1. ZnGeP2(100) [I-42d]/ZnGeAs2(100) [I-42d], coincidence cell 3: r2SCAN+rVV10 with HSE06 band edges (remark: not checked against measurements) valence offset (film less substrate) -0.50 eV, conduction offset (film less substrate) 0.35 eV